Simulation summary

DFT (r2SCAN) predicts that Zr2AlN (zirconium aluminum nitride) (space group R-3m) has a resistivity–mean free path product along the worst axis of 17.4 ×10⁻¹⁶ Ω m².
DFT (r2SCAN) predicts that ZrCoBN (space group P4/nmm) has a resistivity–mean free path product along the worst axis of 10.4 ×10⁻¹⁶ Ω m².
DFT (r2SCAN) gives Hf4PN3 (space group P63/mmc) a resistivity–mean free path product along the worst axis of 34.3 ×10⁻¹⁶ Ω m².
DFT (r2SCAN) predicts that the Fe-Al compound FeAl4 (space group C2/c) has a resistivity–mean free path product along the worst axis of 48.1 ×10⁻¹⁶ Ω m² and a current spin polarization of 41 %.